Rh<sub>40</sub>Be<sub>19</sub>Si<sub>21</sub> (P4/mmm, no. 123) by r2SCAN meta-GGA => ε<sub>d</sub> of occupied Rh states -4.05 eV